formula, symmetry, theory, free-carrier plasma frequency [eV], Fermi velocity v_F (rms) [×10⁵ m/s], bulk resistivity × electron mean free path [×10⁻¹⁶ Ω m²], smallest intraband plasma frequency [eV], plasma frequency along the direction where it is highest [eV], ρλ product along the best axis [×10⁻¹⁶ Ω m²]
Y2RhIrGe2, Pmc21, r²SCAN, 2.75, 3.99, 27.7, 2.32, 3.10, 20.7
CaScPt2Zn2, P-3m1, r²SCAN, 5.18, 5.41, 11.2, 3.80, 5.74, 9.43
Ag3Ge4Te8, C2/m, r²SCAN+rVV10, 3.81, 5.44, 19.9, 3.60, 4.03, 18.7
BaIrZnIn2, P4/mmm, r²SCAN, 2.96, 3.83, 23.8, 2.81, 3.25, 21.0
Y3Ni7Pd2, R-3m, r²SCAN, 2.93, 2.47, 15.4, 2.45, 3.15, 13.5
Ir2AuZn8, Cmmm, r²SCAN, 4.83, 6.46, 14.3, 4.26, 5.78, 9.74
CaIr2Sb2, P4/nmm, r²SCAN, 3.71, 5.29, 19.9, 2.05, 4.30, 15.0
MnCoGe, P4/nmm, r²SCAN, 2.62, 2.72, 24.3, 1.30, 3.08, 19.0
Ir2GeAs, Pmc21, r²SCAN, 3.70, 7.13, 26.2, 2.62, 4.87, 15.0
CaCu2GaAl, P4/nmm, r²SCAN, 5.93, 7.48, 11.1, 4.86, 6.39, 9.25
VWCo6, P-6m2, r²SCAN, 2.73, 3.67, 28.3, 2.55, 3.04, 20.8
Ca3Au8Sb3, C2/m, r²SCAN, 3.44, 5.97, 26.0, 2.59, 4.07, 18.1
Ta3WRu, Cmcm, r²SCAN, 4.41, 6.68, 18.4, 3.59, 4.88, 15.7
NaPd2PtSi2, Imm2, r²SCAN, 3.26, 5.56, 26.9, 3.13, 3.41, 25.5
HfRh5P, P4/mmm, r²SCAN, 4.76, 5.08, 12.0, 4.64, 4.98, 10.9
Nb2BS, P63/mmc, r²SCAN, 5.01, 6.56, 13.2, 4.43, 5.27, 11.6
Ag2Au3Zn2, C2/m, r²SCAN, 7.79, 12.7, 10.5, 7.15, 8.60, 8.71
Zr5IrZn4, P4/mmm, r²SCAN, 2.85, 3.58, 23.3, 1.80, 3.24, 18.7
TiCu4ZnGa2, P4/mmm, r²SCAN, 4.91, 6.10, 13.0, 3.94, 5.33, 11.3
CsTlAgTe2, C2/m, r²SCAN+rVV10, 2.27, 7.31, 70.3, 0.21, 3.90, 23.9
LaCu9Al4, I4/mcm, r²SCAN, 3.84, 4.29, 15.6, 3.48, 4.48, 11.3
MgZr2Rh2, P4/mbm, r²SCAN, 3.46, 3.25, 14.5, 2.80, 3.75, 12.8
Hf2RuSi2, Immm, r²SCAN, 3.58, 4.24, 17.0, 2.71, 4.24, 12.1
Fe14IrGe, Cmmm, r²SCAN, 4.05, 3.62, 14.0, 3.71, 4.59, 11.0
Ca5Mg2In, Pbam, r²SCAN, 2.77, 3.55, 24.8, 2.58, 2.90, 22.2
Ag5Au2, C2/c, r²SCAN, 7.52, 12.0, 10.8, 7.26, 7.65, 10.3
CsCuScS3, Cmcm, r²SCAN, 1.65, 2.27, 45.4, 0.12, 2.30, 22.5
YMg2Pd4In, R-3m, r²SCAN, 5.57, 7.53, 12.2, 5.06, 5.81, 11.5
V3Pd2Pt3, Immm, r²SCAN, 3.08, 2.41, 13.6, 2.17, 3.60, 10.2
Ca2ScMgO, P4/mmm, r²SCAN, 2.79, 3.82, 27.5, 2.25, 3.64, 19.9
Te, R-3m, r²SCAN+rVV10, 10.92, 16.4, 6.79, 10.55, 11.10, 6.58
Cr2MnSi6, C222, r²SCAN, 1.03, 1.31, 64.6, 0.77, 1.17, 51.1